First-principles data

| Formula | Symmetry | Theory | Result |
|---|---|---|---|
| PtNiGe | No. 189 | r²SCAN | cell volume V (Z = 3) 121.8 Å³ |
| Ru | No. 63 | GGA-PBE | cell volume V 55.02 Å³; number of atoms in the cell 4; volume per atom 13.76 Å³ |